Simulation summary

Calculations on N3 V1 Zr2 (space group P3̄m1) with DFT (PBEsol) (remark: doubtful) yield a unit cell volume (6 atoms) of 64.00 Å³ and a volume per atom of 10.67 Å³. Calculations on As2 Rb1 Re3 (space group C2/m) with DFT (PBEsol) yield a cell volume V of 496.3 Å³ and a number of atoms in the cell of 24. With DFT (LDA), we obtain for anatase-type ZrO₂ a volume of the conventional unit cell (12 atoms) of 166.6 Å³. With DFT (PBE), we obtain for hexagonal CrSi₂ a unit cell volume of 107.5 Å³ and a number of formula units Z of 3. With MACE-MPA-0 (machine-learned potential), we obtain for N1 O1 Zr4 (space group I4₁md) a unit cell volume (24 atoms) of 393.0 Å³. Calculations on Mo1 S3 Se3 W2 (space group Cm) with PBE+D3(BJ) yield a volume of the conventional unit cell of 333.6 Å³ and a number of formula units Z of 2. With LC-ωPBE, we obtain for Al2 As1 In2 Sb3 (space group P3m1) a cell volume V of 231.3 Å³, a number of formula units Z of 1 and a volume per atom of 28.91 Å³. Calculations on Eu1 In2 Sn1 Zn1 (space group I4mm) with r²SCAN+rVV10 yield a cell volume (10 atoms) of 253.1 Å³. With DFT (r2SCAN), we obtain for Li8 O6 Rh1 (space group R3̄) a cell volume V (hexagonal axes) of 371.7 Å³, a number of formula units Z of 3 and a volume per atom of 8.260 Å³. Calculations on Zn2Sn2As3N (space group C2) with DFT (r2SCAN) yield a cell volume V of 346.7 Å³ and a number of atoms in the cell of 16. With DFT (r2SCAN), we obtain for Ba2OTe (space group P4/nmm) a unit cell volume (8 atoms) of 297.0 Å³. With DFT (r2SCAN), we obtain for Cu1 Pd1 Zr2 (space group P4/mmm) a unit cell volume (4 atoms) of 71.57 Å³ and a volume per atom of 17.89 Å³. With DFT (r2SCAN), we obtain for Cd1 Li4 O3 (space group R3̄m) a volume of the unit cell (hexagonal axes) of 223.4 Å³ and a number of formula units Z of 3. Calculations on Al2 Ca1 Sb1 (space group P4/mmm) with optPBE-vdW yield a conventional cell volume (4 atoms) of 93.63 Å³ and a volume per atom of 23.41 Å³. With DFT (r2SCAN), we obtain for La1 N3 Ti2 (space group I4/mmm) a unit cell volume (Z = 2) of 156.4 Å³ and a volume per atom of 13.03 Å³. With HISS, we obtain for Ga6N2P3As (space group P3m1) a cell volume (Z = 1) of 206.9 Å³.